Calculated properties

Within PBEsol, Pt2PdRuGe2Si2 (Pm) is found to have a volume of the conventional unit cell of 120.4 Å³, a number of formula units Z of 1 and a volume per atom of 15.05 Å³.